According to r²SCAN, MnFe in No. 51 has a plasma frequency of 2.17 eV, a rms Fermi velocity of 2.10 ×10⁵ m/s, a resistivity times mean free path of 25.7 ×10⁻¹⁶ Ω m², a lowest plasma frequency of 1.76 eV, a highest plasma frequency of 2.41 eV and a resistivity times mean free path along best axis of 21.5 ×10⁻¹⁶ Ω m².
At the r²SCAN level, Nb12O29(SeO4) in No. 5 shows a field gradient Vzz (Se) of 3.38 ×10²¹ V/m² and a field gradient's asymmetry (Se) of 0.26.
According to r²SCAN+SOC, free carriers (electrons) in cubic perovskite CsSrF3 has a Seebeck coefficient at 300 K (doping 1e+18 per cm³) of -396 μV/K, a Seebeck coefficient at 300 K (doping 1e+19 per cm³) of -206 μV/K and a Seebeck coefficient at 300 K (doping 1e+20 per cm³) of -65 μV/K.
According to r²SCAN, Pt3AgCu4 in No. 25 has a lattice constant a of 2.721 Å, a lattice constant b of 7.536 Å, a lattice constant c of 5.370 Å, a density of 14.28 g/cm³, a mean distance to the nearest neighbour of 2.573 Å and a shortest distance from Cu to its first shell of neighbours of 2.554 Å.